## monoclinic As₅Sb (space group #8)
DFT (PBEsol) results
cell volume V (Z = 2): 269.3 Å³
volume per atom: 22.44 Å³